Calculated properties

r2SCAN run on orthorhombic VOsP (space group Pnma) finished: volume of the unit cell (12 atoms) = 161.9 Å³, volume per atom = 13.49 Å³
LDA run on trigonal GaAl3N4 (space group P3m1) finished: volume of the unit cell = 83.41 Å³, number of atoms in the cell = 8
r2SCAN run on monoclinic Co3Pt (space group P2/m) finished: volume of the unit cell (8 atoms) = 97.52 Å³
r2SCAN run on cubic HfRuPo (space group F-43m) finished: volume of the unit cell (12 atoms) = 261.8 Å³